Computed values

crystal	symmetry	functional	remark	result	measured
Co2B	P6_222	DFT-r2SCAN	-	theoretical density 8.29 g/cm^3; E_compound − E_competing phases 9 meV per atom; crystal binding energy relative to isolated atoms 5.40 eV/atom; Fermi-level density of states 0.71 per eV per atom	Co2B (tetragonal, I4/mcm): density = 8.05 g/cm³
TiSiO4	I4_1/a	DFT-r2SCAN	-	theoretical density 4.373 g/cm^3; mean nearest-neighbour distance 1.706 angstrom; lattice parameter a 4.560 angstrom; lattice constant c 10.22 angstrom; mean distance between the titanium site and the 8 closest atoms 2.102 angstrom	-
amorphous ZTO (Zn:Sn = 78:22)	-	r²SCAN+rVV10	a learned potential made the glass	mass per unit volume 6.00 g/cm^3	-
Hg4SSe3	P3m1	DFT-PBEsol	-	theoretical density 7.899 g/cm^3; mean nearest-neighbour distance 2.618 angstrom; lattice parameter a 4.299 angstrom; lattice constant c 14.07 angstrom; mean distance between the mercury site and the 4 closest atoms 2.635 angstrom	-